zinc-blende InP (F-43m)
functional: PBE
theoretical smallest direct gap: 0.473 eV
experiment: band gap = 1.35 eV (300 K)